Simulation summary

Compound, Functional, Valence offset (film less substrate) [eV], Conduction offset (film less substrate) [eV]
K3P(10-10) (P63/mmc)/AlGaAs2(100) (P-4m2) [zincblende (110)] interface, r²SCAN+rVV10 with HSE06 band edges, 0.44, -0.44
CaO(100) (Fm-3m)/BaZrO3(100) (Pm-3m) interface, r²SCAN+rVV10 with HSE06 band edges, 0.391, 1.02
AlInP2(112) (P-4m2) [zincblende (110)]/AlInN2(100) (Pmc21) [wurtzite (11-20)] interface, r²SCAN+rVV10 with HSE06 band edges, 0.64, 0.31
ZnTe(110) (F-43m)/Pb3O4(100) (Pbam) interface, r²SCAN+rVV10 with HSE06 band edges, 1.52, 1.81
CdF2(110) (Fm-3m)/ZnTe(110) (F-43m) interface, r²SCAN+rVV10 with HSE06 band edges, -4.80, -1.61
"Ca3SnO(110) (Pm-3m)/Ca4Sb2O(001) (I4/mmm) interface, fit 2", r²SCAN+rVV10 with HSE06 band edges, 1.44, 0.316
CdZnTe2(112) (P-4m2) [zincblende (110)]/AgAlSe2(101) (I-42d) interface, r²SCAN+rVV10 with HSE06 band edges, 0.537, -0.246
GeS(100) (Pnma)/BiOF(001) (P4/nmm) interface, r²SCAN+rVV10 with HSE06 band edges, 2.37, -0.146
Ga2AsP(001) (P-4m2) [zincblende (100)]/AlNbO4(001) (C2/m) interface, r²SCAN+rVV10 with HSE06 band edges, 4.10, 0.74
Si2CN4(100) (Aea2)/CsBr(110) (Pm-3m) interface, r²SCAN+rVV10 with HSE06 band edges, -0.596, -0.394
Cu2SiS3(010) (Cc)/SiO2(100) (I-42d) interface, r²SCAN+rVV10 with HSE06 band edges, 4.53, -0.79
I-4 ZnAl2Se4(100) on P63mc GaN(11-20), r²SCAN+rVV10 with HSE06 band edges, -1.61, -1.58
TaBO4(100) (I41/amd)/CuInS2(101) (I-42d) interface, r²SCAN+rVV10 with HSE06 band edges, -3.03, 1.07
AlInN2(010) (Pmc21) [wurtzite (10-10)]/Se(10-10) (P3121) interface, r²SCAN+rVV10 with HSE06 band edges, -0.89, 0.05
P42/mnm TiO2(110) on P63mc CdS(11-20), r²SCAN+rVV10 with HSE06 band edges, -1.94, -0.76
BaTiO3(11-20) (R3m)/BaAu2O4(110) (I41/a) interface, r²SCAN+rVV10 with HSE06 band edges, -0.06, 0.61